| Compound | Space group | Case | Method | Remark | Result |
|---|---|---|---|---|---|
| MnPdCu6 | P-6m2 | - | DFT (r2SCAN) | - | shear modulus of elasticity 45.0 GPa; Young's modulus of elasticity 123 GPa; Poisson coefficient 0.37; volumetric mass density 9.10 g/cm3; bulk modulus of elasticity 153 GPa; universal anisotropic index 0.51 |
| Co-Al compound Co2Al9 | #14 | at 600 kelvin | DFT (r2SCAN) | metallic, and in good metals electrons carry most of the heat; by r2SCAN, their part is 26 W/(m K) at 300 K; the lattice part leaves out scattering by electrons, so may be too high | a-axis phonon thermal conductivity κph 2.4 W/(m·K); κL,b 2.2 W/(m·K); lattice thermal conductivity along [001] 2.4 W/(m·K) |
| tetragonal Nb5Ge3 | - | - | DFT (r2SCAN) | - | bare Drude plasma energy 3.72 eV; unscreened plasma energy (minimum over polarisation directions) 3.66 eV; lowest plasmon energy 20.47 eV; solar absorptivity of the opaque material 43 %; luminous transmittance of a 10 nm thick film 25 %; hyperbolic bandwidth 0.00 eV |
| Tl3AsO4 | #173 | - | DFT (r2SCAN) | signs depend on the cell's orientation | piezoelectric coefficient d14 -1.5 pC/N; piezoelectric coefficient d15 -0.4 pC/N; piezoelectric coefficient d31 3.7 pC/N; piezoelectric coefficient d33 -20.2 pC/N |
| RbKNaBr3 (rubidium potassium sodium bromide) | #11 | - | r2SCAN+rVV10 shifted to the HSE06 gap | - | photon energy hν at the 1 per micron onset of direct absorption 5.32 eV; calculated excess of the optical onset over the energy gap 0.21 eV; photon energy hν at the 10 per micron onset of direct absorption 6.15 eV; direct absorption coefficient at 589 nm 0.00 per μm; ideal solar cell efficiency for a 0.5 μm thick absorber with direct absorption only 0.0 % |
| a-Al2HfO5 | - | substitutional Ti on the Hf site, average over sites, Fermi level at the VBM, μ_Ti from ω-Ti and μ_Hf from hcp Hf | DFT (r2SCAN) | the same calculation in HSE06 failed its lab check; a learned potential made the glass | E_form for charge state +1 1.35 eV; E_form for charge state 0 1.62 eV; E_form for charge state -1 4.80 eV; E_form for charge state -2 9.18 eV |
| Cr5Te4Se4 | #12 | - | DFT (r2SCAN) | - | elastic constant C46 -3.5 GPa |
| ErTaO4 | P2/c | - | DFT (r2SCAN) | - | rms atomic displacement of erbium per Cartesian direction at 0 K 0.029 Å; rms atomic displacement of tantalum per Cartesian direction at 0 K 0.026 Å; rms atomic displacement of oxygen per Cartesian direction at 0 K 0.053 Å |